First-principles data

At the r²SCAN+U level, CaCl6Pu (R-3, No. 148) shows a unit cell volume (hexagonal axes, 24 atoms) of 700.8 Å³ and a volume per atom of 29.20 Å³.

According to PET-MAD-S 1.6 (machine-learned potential), HfScW2V2 (Imm2) has a unit cell volume of 208.3 Å³ and a number of formula units Z of 2.